DFT results

Formula; Space group; Functional; Result
wurtzite-derived BeCN2; -; r²SCAN; "cell volume 98.24 Å³; number of formula units Z 4"
GaNbSbO5; P-1; r²SCAN+rVV10; unit cell volume (80 atoms) 992.0 Å³
Tl2SnCl6; I4/mmm; r²SCAN+rVV10; "unit cell volume (Z = 2) 480.8 Å³; volume per atom 26.71 Å³"
KCrS2; R-3m; GGA-PBEsol; unit cell volume (hexagonal axes, 12 atoms) 235.4 Å³